Computed values

r2SCAN meta-GGA predicts that Br6GeLi2Sn [R3, rhombohedral] (remark: doubtful: this method may have relaxed the cell to another structure than the given one) has a unit cell volume (hexagonal axes) of 900.6 Å³, a number of formula units Z of 3 and a volume per atom of 30.02 Å³.
PET-OMAD-S (machine-learned potential) gives Br3ClK4 [Pm-3m, cubic] a volume of the conventional unit cell of 272.3 Å³ and a number of formula units Z of 1.
GGA-PBEsol predicts that ordered K1.5Na1.5Cu3As2 [Cm, monoclinic] has a unit cell volume (32 atoms) of 691.8 Å³ and a volume per atom of 21.62 Å³.
PET-OMat-S (machine-learned potential) predicts that CCo3Pu [Pm-3m, cubic] has a unit-cell volume (Z = 1) of 60.99 Å³.
r2SCAN+U+rVV10 gives HO4V2 [Pm, monoclinic] a conventional cell volume of 62.93 Å³, a number of formula units Z of 1 and a volume per atom of 8.990 Å³.
SevenNet-l3i5 (machine-learned potential) predicts that HgPd2Sb [Fm-3m, cubic] has a volume of the conventional unit cell of 303.3 Å³, a number of formula units Z of 4 and a volume per atom of 18.95 Å³.
r2SCAN meta-GGA predicts that PRh3Y [I4mm, tetragonal] has a unit-cell volume (Z = 2) of 163.4 Å³.
r2SCAN+rVV10 predicts that Cl6HgIrTl [P312, trigonal] has a unit cell volume (9 atoms) of 252.9 Å³.
vdW-DF-cx predicts that 3R-niobium disulphide has a volume of the conventional unit cell (hexagonal axes) of 170.4 Å³, a number of formula units Z of 3 and a volume per atom of 18.94 Å³.
HSE06+D3 gives As2Be2CuNa [R-3m, rhombohedral] a unit cell volume (hexagonal axes) of 270.9 Å³, a number of formula units Z of 3 and a volume per atom of 15.05 Å³.
r2SCAN meta-GGA gives RbClF [I4/mmm] a unit cell volume of 296.6 Å³ and a number of atoms in the cell of 12.
GGA-PBEsol predicts that AsFMgZn [P-6m2, hexagonal] has a unit cell volume (4 atoms) of 74.38 Å³.
HSE06 hybrid DFT predicts that BiLa3Se3 [C2/m, monoclinic] has a cell volume of 1026 Å³ and a number of atoms in the cell of 28.
GGA-PBEsol predicts that Zr3CuZn2 [P4mm] has a volume of the unit cell of 105.2 Å³ and a number of atoms in the cell of 6.
r2SCAN meta-GGA predicts that H2KS2Tl [I4/m, tetragonal] has a cell volume (24 atoms) of 508.3 Å³.
r2SCAN meta-GGA predicts that LuMgNi4 [F-43m, cubic] has a cell volume V (Z = 4) of 325.0 Å³.